Computed values

DFT (r2SCAN) run on NdRh2Al10 (space group Cmcm) finished: resistivity times mean free path = 30.1 10⁻¹⁶ Ω m², resistivity times mean free path, along the best axis = 22.6 10⁻¹⁶ Ω m², resistivity times mean free path, along the worst axis = 39.0 10⁻¹⁶ Ω m², spin polarisation of the current, negative for the minority spin = 0.00 %